1. monoclinic indium gallium zinc oxide InGaZnO<sub>4</sub> (space group P2/m), complex of a gallium antisite on the zinc site and a gallium antisite on the zinc site (GaZn–GaZn), an ordered alloy: HSE06 hybrid DFT (remark: shallow levels aren't counted) only stable defect charge 2 e
2. aluminum arsenide AlAs, arsenic-site tellurium (TeAs): HSE06 hybrid DFT (remark: shallow levels aren't counted) only stable defect charge 1 e